Within DFT-r2SCAN, La4PdAl (P21/m, no. 11) is found to have a permittivity at 633 nm (ε1) of -9.7 and a permittivity at 633 nm (ε2) of 23. Ta6PtIn (Pm-3, no. 200) was studied in DFT-r2SCAN, where its permittivity at 633 nm (ε1) equals -3.4 and its permittivity at 633 nm (ε2) equals 33. Within DFT-r2SCAN, Li3Ga2 (R-3m, no. 166) is found to have a permittivity at 633 nm (ε1) of 12 and a permittivity at 633 nm (ε2) of 16. In2BiTe (Cmcm, no. 63) was studied in r²SCAN+rVV10, where its permittivity at 633 nm (ε1) equals 3.6 and its permittivity at 633 nm (ε2) equals 27.